Crystal & Space group & Method & Result \\
\hline
monoclinic BaAgCdCl$_6$ & C2, no. 5 & r2SCAN+rVV10 & density of states effective mass for electrons 11 m_e; effective DOS N$_c$ (T = 300 K) 9.2e+20 cm^-3; energy of the next same-spin conduction band above the lowest conduction band 3.53 eV; valence-band hole effective mass 6.4 m_e; m*$_{DOS}$,h 6.5 m_e; hole effective density of states (Nv) at 300 K 4.1e+20 cm^-3 \\
orthorhombic BaRuOF$_4$ & Pbcm, no. 57 & r2SCAN meta-GGA & density of states effective mass for electrons 15 m_e; effective DOS N$_c$ (T = 300 K) 1.4e+21 cm^-3; energy of the next same-spin conduction band above the lowest conduction band 0.00 eV; valence-band hole effective mass 38 m_e; m*$_{DOS}$,h 13 m_e; hole effective density of states (Nv) at 300 K 1.2e+21 cm^-3 \\
KPdHCl6 & P-1 & r2SCAN+rVV10 & density of states effective mass for electrons 7.5 m_e; effective DOS N$_c$ (T = 300 K) 5.1e+20 cm^-3; energy separation between the two lowest conduction bands 0.30 eV; valence-band hole effective mass 4.2 m_e; m*$_{DOS}$,h 4.9 m_e; hole effective density of states (Nv) at 300 K 2.7e+20 cm^-3 \\
hexagonal SrZnOS & P6$_3$mc, no. 186 & r2SCAN meta-GGA & density of states effective mass for electrons 0.29 m_e; effective DOS N$_c$ (T = 300 K) 3.9e+18 cm^-3; energy separation between the two lowest conduction bands 0.36 eV; valence-band hole effective mass 1.5 m_e; m*$_{DOS}$,h 2.4 m_e; hole effective density of states (Nv) at 300 K 9.1e+19 cm^-3 \\
monoclinic K$_3$Bi$_2$NpS$_6$ & C2/m, no. 12 & r2SCAN+rVV10 & density of states effective mass for electrons 1.5 m_e; effective DOS N$_c$ (T = 300 K) 4.8e+19 cm^-3; energy of the next same-spin conduction band above the lowest conduction band 0.43 eV; valence-band hole effective mass 43 m_e; m*$_{DOS}$,h 12 m_e; hole effective density of states (Nv) at 300 K 1e+21 cm^-3 \\
elpasolite Cs$_2$KCrF$_6$ & - & r2SCAN+U & density of states effective mass for electrons 5.3 m_e; effective DOS N$_c$ (T = 300 K) 3.1e+20 cm^-3; energy of the next same-spin conduction band above the lowest conduction band 0.04 eV; energy separation to the opposite-spin conduction band minimum 0.84 eV; m*$_{DOS}$,h 44 m_e; hole effective density of states (Nv) at 300 K 7.3e+21 cm^-3 \\
orthorhombic Sr$_2$MgPaS$_5$ & Cmc2$_1$, no. 36 & r2SCAN meta-GGA & density of states effective mass for electrons 1.2 m_e; effective DOS N$_c$ (T = 300 K) 3.5e+19 cm^-3; energy of the next same-spin conduction band above the lowest conduction band 0.22 eV; m*$_{DOS}$,h 25 m_e; hole effective density of states (Nv) at 300 K 3e+21 cm^-3; E(VB) − E(VB−1) in the spin channel of the valence-band maximum 0.00 eV \\
C9H13ClN2O2 & P-1 & r2SCAN+rVV10 & density of states effective mass for electrons 11 m_e; effective DOS N$_c$ (T = 300 K) 9.8e+20 cm^-3; energy separation between the two lowest conduction bands 0.03 eV; valence-band hole effective mass 15 m_e; m*$_{DOS}$,h 11 m_e; hole effective density of states (Nv) at 300 K 9e+20 cm^-3 \\
Na2MgP2O7 & R32 & r2SCAN meta-GGA & density of states effective mass for electrons 0.57 m_e; effective DOS N$_c$ (T = 300 K) 1.1e+19 cm^-3; energy separation between the two lowest conduction bands 2.92 eV; valence-band hole effective mass 3.4 m_e; m*$_{DOS}$,h 12 m_e; hole effective density of states (Nv) at 300 K 1e+21 cm^-3 \\
monoclinic ordered Cs$_{0.2}$Na$_{0.8}$Br & C2/m, no. 12 & r2SCAN+rVV10 & density of states effective mass for electrons 0.37 m_e; effective DOS N$_c$ (T = 300 K) 5.5e+18 cm^-3; energy separation between the two lowest conduction bands 1.31 eV; valence-band hole effective mass 4.2 m_e; m*$_{DOS}$,h 5.0 m_e; hole effective density of states (Nv) at 300 K 2.8e+20 cm^-3 \\
monoclinic TmTiO$_3$Cl & C2/m, no. 12 & r2SCAN meta-GGA & density of states effective mass for electrons 7.9 m_e; effective DOS N$_c$ (T = 300 K) 5.6e+20 cm^-3; energy separation between the two lowest conduction bands 0.29 eV \\
orthorhombic ScGaS$_3$ & Pnma, no. 62 & r2SCAN meta-GGA & density of states effective mass for electrons 2.9 m_e; effective DOS N$_c$ (T = 300 K) 1.2e+20 cm^-3; energy separation between the two lowest conduction bands 0.00 eV; valence-band hole effective mass 1.3 m_e; m*$_{DOS}$,h 2.0 m_e; hole effective density of states (Nv) at 300 K 7.4e+19 cm^-3 \\
monoclinic Tl$_2$Sr$_2$NpO$_6$ & C2/m, no. 12 & r2SCAN meta-GGA & density of states effective mass for electrons 2.9 m_e; effective DOS N$_c$ (T = 300 K) 1.2e+20 cm^-3; energy of the next same-spin conduction band above the lowest conduction band 0.02 eV; energy separation to the opposite-spin conduction band minimum 0.07 eV; m*$_{DOS}$,h 26 m_e; hole effective density of states (Nv) at 300 K 3.3e+21 cm^-3 \\
rhombohedral RbSr$_2$IO$_6$ & R$\bar{3}$, no. 148 & r2SCAN meta-GGA & density of states effective mass for electrons 0.57 m_e; effective DOS N$_c$ (T = 300 K) 1.1e+19 cm^-3; energy separation between the two lowest conduction bands 1.91 eV; valence-band hole effective mass 4.3 m_e; m*$_{DOS}$,h 8.2 m_e; hole effective density of states (Nv) at 300 K 5.9e+20 cm^-3 \\
RbCdMnCl5 & C2/c & r2SCAN+U+rVV10 & density of states effective mass for electrons 0.58 m_e; effective DOS N$_c$ (T = 300 K) 1.1e+19 cm^-3; energy of the next same-spin conduction band above the lowest conduction band 0.48 eV; valence-band hole effective mass 3.6 m_e; m*$_{DOS}$,h 4.1 m_e; hole effective density of states (Nv) at 300 K 2.1e+20 cm^-3 \\
BaPt4P6 & C2/c & r2SCAN meta-GGA & density of states effective mass for electrons 0.53 m_e; effective DOS N$_c$ (T = 300 K) 9.7e+18 cm^-3; energy separation between the two lowest conduction bands 0.77 eV; valence-band hole effective mass 0.52 m_e; m*$_{DOS}$,h 1.3 m_e; hole effective density of states (Nv) at 300 K 3.8e+19 cm^-3 \\
monoclinic C$_{14}$H$_8$S$_2$ & P2$_1$/c, no. 14 & r2SCAN+rVV10 & density of states effective mass for electrons 5.0 m_e; effective DOS N$_c$ (T = 300 K) 2.8e+20 cm^-3; energy separation between the two lowest conduction bands 0.00 eV; valence-band hole effective mass 7.1 m_e; m*$_{DOS}$,h 8.3 m_e; hole effective density of states (Nv) at 300 K 6e+20 cm^-3 \\
cubic Rb$_4$AgPu$_3$O$_{12}$ & Im$\bar{3}$m, no. 229 & r2SCAN meta-GGA & density of states effective mass for electrons 4.0 m_e; effective DOS N$_c$ (T = 300 K) 2e+20 cm^-3; energy of the next same-spin conduction band above the lowest conduction band 0.06 eV; valence-band hole effective mass 8.0 m_e; m*$_{DOS}$,h 8.0 m_e; hole effective density of states (Nv) at 300 K 5.6e+20 cm^-3 \\
triclinic K$_4$V$_2$O$_3$(SO$_4$)$_4$ & P$\bar{1}$, no. 2 & r2SCAN meta-GGA & density of states effective mass for electrons 26 m_e; effective DOS N$_c$ (T = 300 K) 3.4e+21 cm^-3; energy separation between the two lowest conduction bands 0.00 eV; m*$_{DOS}$,h 14 m_e; hole effective density of states (Nv) at 300 K 1.3e+21 cm^-3; VB1–VB2 splitting 0.00 eV \\
monoclinic C$_6$H$_6$ClN$_3$ & P2$_1$/c, no. 14 & r2SCAN+rVV10 & density of states effective mass for electrons 4.4 m_e; effective DOS N$_c$ (T = 300 K) 2.3e+20 cm^-3; energy separation between the two lowest conduction bands 0.00 eV; valence-band hole effective mass 3.1 m_e; m*$_{DOS}$,h 4.8 m_e; hole effective density of states (Nv) at 300 K 2.7e+20 cm^-3 \\
trigonal RbKSeO$_3$ & P$\bar{3}$m1, no. 164 & r2SCAN meta-GGA & density of states effective mass for electrons 2.4 m_e; effective DOS N$_c$ (T = 300 K) 9.3e+19 cm^-3; energy separation between the two lowest conduction bands 0.56 eV; valence-band hole effective mass 5.1 m_e; m*$_{DOS}$,h 5.0 m_e; hole effective density of states (Nv) at 300 K 2.8e+20 cm^-3 \\
K2La4Cu4S9 & C2/m & r2SCAN meta-GGA & density of states effective mass for electrons 1.4 m_e; effective DOS N$_c$ (T = 300 K) 3.9e+19 cm^-3; energy separation between the two lowest conduction bands 0.54 eV; valence-band hole effective mass 1.2 m_e; m*$_{DOS}$,h 1.6 m_e; hole effective density of states (Nv) at 300 K 5.1e+19 cm^-3 \\
In2S3 & I41md & r2SCAN+rVV10 & density of states effective mass for electrons 0.30 m_e; effective DOS N$_c$ (T = 300 K) 4.2e+18 cm^-3; energy separation between the two lowest conduction bands 1.06 eV; valence-band hole effective mass 1.6 m_e; m*$_{DOS}$,h 3.0 m_e; hole effective density of states (Nv) at 300 K 1.3e+20 cm^-3 \\
tetragonal CuMg$_{30}$AlO$_{32}$ & P4/mmm, no. 123 & r2SCAN meta-GGA & density of states effective mass for electrons 0.37 m_e; effective DOS N$_c$ (T = 300 K) 5.7e+18 cm^-3; energy separation between the two lowest conduction bands 2.41 eV; m*$_{DOS}$,h 15 m_e; hole effective density of states (Nv) at 300 K 1.4e+21 cm^-3; VB1–VB2 splitting 0.08 eV \\
PtSiS & Pbca & r2SCAN meta-GGA & density of states effective mass for electrons 0.68 m_e; effective DOS N$_c$ (T = 300 K) 1.4e+19 cm^-3; energy separation between the two lowest conduction bands 0.22 eV; valence-band hole effective mass 0.49 m_e; m*$_{DOS}$,h 1.4 m_e; hole effective density of states (Nv) at 300 K 4e+19 cm^-3 \\
monoclinic Ho$_2$Si$_4$CN$_6$ & P2$_1$/c, no. 14 & r2SCAN meta-GGA & density of states effective mass for electrons 1.8 m_e; effective DOS N$_c$ (T = 300 K) 6.1e+19 cm^-3; energy separation between the two lowest conduction bands 0.04 eV; valence-band hole effective mass 2.4 m_e; m*$_{DOS}$,h 4.5 m_e; hole effective density of states (Nv) at 300 K 2.4e+20 cm^-3 \\
triclinic C$_{20}$H$_{16}$Cl$_2$N$_4$O$_8$Pt & P$\bar{1}$, no. 2 & r2SCAN+rVV10 & density of states effective mass for electrons 8.0 m_e; effective DOS N$_c$ (T = 300 K) 5.7e+20 cm^-3; energy separation between the two lowest conduction bands 0.41 eV; valence-band hole effective mass 3.0 m_e; m*$_{DOS}$,h 3.1 m_e; hole effective density of states (Nv) at 300 K 1.4e+20 cm^-3 \\
KTlPtF6 & P-31c & r2SCAN meta-GGA & density of states effective mass for electrons 7.4 m_e; effective DOS N$_c$ (T = 300 K) 5e+20 cm^-3; energy separation between the two lowest conduction bands 0.00 eV; valence-band hole effective mass 1.8 m_e; m*$_{DOS}$,h 2.7 m_e; hole effective density of states (Nv) at 300 K 1.1e+20 cm^-3 \\
triclinic C$_7$H$_6$BrN$_3$O & P$\bar{1}$, no. 2 & r2SCAN+rVV10 & density of states effective mass for electrons 4.6 m_e; effective DOS N$_c$ (T = 300 K) 2.5e+20 cm^-3; energy separation between the two lowest conduction bands 0.11 eV; valence-band hole effective mass 2.3 m_e; m*$_{DOS}$,h 2.5 m_e; hole effective density of states (Nv) at 300 K 9.7e+19 cm^-3 \\
tetragonal RbKGeBr$_4$ & I4mm, no. 107 & r2SCAN+rVV10 & density of states effective mass for electrons 0.87 m_e; effective DOS N$_c$ (T = 300 K) 2e+19 cm^-3; energy separation between the two lowest conduction bands 0.00 eV; valence-band hole effective mass 0.15 m_e; m*$_{DOS}$,h 0.59 m_e; hole effective density of states (Nv) at 300 K 1.1e+19 cm^-3 \\
double perovskite Pr$_2$MgIrO$_6$ & - & r2SCAN meta-GGA & density of states effective mass for electrons 3.7 m_e; effective DOS N$_c$ (T = 300 K) 1.8e+20 cm^-3; energy of the next same-spin conduction band above the lowest conduction band 0.00 eV; energy separation to the opposite-spin conduction band minimum 2.68 eV; valence-band hole effective mass 3.8 m_e; m*$_{DOS}$,h 3.7 m_e \\
Y-211 (BaY$_2$CuO$_5$) & - & r2SCAN meta-GGA & density of states effective mass for electrons 13 m_e; effective DOS N$_c$ (T = 300 K) 1.2e+21 cm^-3; energy of the next same-spin conduction band above the lowest conduction band 0.00 eV; valence-band hole effective mass 20 m_e; m*$_{DOS}$,h 15 m_e; hole effective density of states (Nv) at 300 K 1.5e+21 cm^-3 \\